Simulation summary

Calculations on ZnCdHg2Te4 [P-42m] with r²SCAN yield a lowest optical phonon at the zone centre (negative if imaginary) of 16.14 cm⁻¹, a mean lattice thermal conductivity at 300 K of 1.189 W/(m K), a lattice thermal conductivity across the c axis at 300 K of 1.307 W/(m K) and a mean lattice thermal conductivity at 300 K with a single isotope of each element of 1.193 W/(m K).
Calculations on CeCaGeO5 [C2/c] with r2SCAN shifted to the HSE06 gap yield a refractive index at long wavelengths of 1.88, an electronic permittivity of 3.52, a refractive index at 589 nm of 1.92, a birefringence at long wavelengths of 0.085, a birefringence at 589 nm of 0.096 and a Abbe number of 30.
With r2SCAN+U, we obtain for LiNbO3-type FeScO3 [R3c] a shear modulus of 85.5 GPa, a Young's modulus of 224 GPa, a Poisson ratio of 0.31, a density of 4.54 g/cm³, a hydrostatic bulk modulus of 193 GPa and a universal anisotropy index of 0.12.
With r2SCAN with HSE06 band edges, we obtain for the Ta/InGaP2(001) interface (remark: this method failed a lab check: a barrier's change between two contacts on one III–V crystal; this method failed a lab check: a barrier's change between two nitrides or other such compounds on Si or Ge) an electron barrier of 0.91 eV and a hole barrier of 0.82 eV.
With r²SCAN, we obtain for ZnPtPdZr [F-43m] a nearest neighbours (Pd–Zn) of 2.77 Å, a nearest neighbours (Zr–Pd) of 2.77 Å and a nearest neighbours (Zr–Pt) of 2.77 Å.
With r2SCAN, Reuss's bound at 300 K, we obtain for WPt2 [Immm] a Reuss bulk modulus at 300 K by r2SCAN of 303.5 GPa.
Calculations on In0.125Ga0.875As0.4375P0.5625/Ge, pseudomorphic on Ge(110) with HSE06 with spin–orbit coupling yield a hole barrier from the first layer into the second of -0.767 eV, a theoretical first layer's gap of 1.62 eV and a theoretical second layer's gap of 0.716 eV.
With r2SCAN-L, we obtain for Ag2ScCaGe2 [P-3m1] a density of states within about 0.2 eV of the Fermi level of 0.417 states/eV per atom.
Calculations on Al2PtCo2La [Cccm] with OFR2 yield a density of states within about 0.4 eV of the Fermi level of 0.819 states/eV per atom.
Calculations on SnRhNiLaP [P4/nmm] with r²SCAN yield a shear modulus of 48.0 GPa, a Young's modulus of 128 GPa, a Poisson ratio of 0.33, a density of 8.11 g/cm³, a hydrostatic bulk modulus of 128 GPa and a universal anisotropy index of 0.27.
Calculations on glassy Ge12Te51Se37 with r2SCAN+rVV10 (remark: a learned potential made the glass) yield a density of 5.083 g/cm³, a Young's modulus of 17.764 GPa, a mean coordination of 2.353, a mean bond length of 2.593 Å and a formation energy of 0.005 eV/atom.
With r²SCAN, we obtain for AuRb2F4 [P4/mmm] a field gradient Vzz (Rb) of 0.59 ×10²¹ V/m², a quadrupole coupling size (Rb) of 1.91 MHz, a highest NQR line (Rb) of 0.977 MHz, a field gradient Vzz (F) of 13.4 ×10²¹ V/m² and a field gradient's asymmetry (F) of 0.03.
Calculations on zinc-blende BeSe [F-43m] with r²SCAN yield a mean phonon frequency (Be) of 479 cm-1 and a mean phonon frequency (Se) of 172 cm-1.
Calculations on Sc2MgGeO6 [P-3m1] (-0.8% biaxial strain in the (0001) plane) with SevenNet-l3i5 (machine-learned potential) (remark: without LO-TO splitting) yield a top optical phonon of 774 cm-1.
With r²SCAN, we obtain for KH3F4 [R-3c] a vibrational free energy (50 K) of 132 meV/atom, a vibrational free energy (100 K) of 129 meV/atom, a vibrational free energy (200 K) of 115 meV/atom, a vibrational free energy (298 K) of 94 meV/atom, a vibrational free energy (600 K) of 1 meV/atom and a vibrational free energy (1000 K) of -170 meV/atom.
With r2SCAN+rVV10, we obtain for AgTlCsCl4 [Cmcm] a volume of 29.6 Å³/atom.